* Fe2O3·2H2O [C2]: PBE cell volume V 241.3 Å³, number of atoms in the cell 22
* InMo2O6 [C2/m]: r2SCAN cell volume V (Z = 2) 211.0 Å³
* La2ZnGe (lanthanum zinc germanide) [Fm-3m]: mBEEF cell volume V (16 atoms) 413.9 Å³
* InBPSb [R3m]: r2SCAN cell volume V (hexagonal axes, 12 atoms) 263.1 Å³
* Zr2SbAs3S12 [Pm]: PBE cell volume V (Z = 1) 550.1 Å³
* orthorhombic tantalum(V) nitride: PET-OMAD-S (machine-learned potential) cell volume V (Z = 4) 405.6 Å³
* Al4PAs2Sb [Pm]: GFN1-xTB (tight binding) cell volume V 178.3 Å³, number of atoms in the cell 8
* AgTaS3 (silver tantalum sulfide) [Cmcm]: MACE-MPA-0 (machine-learned potential) cell volume V (Z = 4) 377.8 Å³, volume per atom 18.89 Å³
* zinc-blende HgSe [F-43m]: PBEsol cell volume V (Z = 4) 232.1 Å³
* anti-CdI2-type tantalum hemicarbide: PBE cell volume V (Z = 1) 41.88 Å³
* SnSiO4 [I-4]: r2SCAN cell volume V 214.5 Å³, number of atoms in the cell 12, volume per atom 17.88 Å³
* Na2BaMo2O8 (sodium barium molybdenum oxide) [C2/c]: r2SCAN cell volume V (Z = 4) 802.4 Å³
* Ba2NpO10P2 [C2/m]: r2SCAN+U cell volume V 468.6 Å³, number of atoms in the cell 30
* gallium (Ga) [Cmcm]: r2SCAN cell volume V 72.52 Å³, number of atoms in the cell 4, volume per atom 18.13 Å³
* ZrPtGe (zirconium platinum germanide) [F-43m]: LDA cell volume V 224.9 Å³, number of atoms in the cell 12
* β-K2SO4-type barium orthosilicate: SCAN cell volume V (Z = 4) 446.3 Å³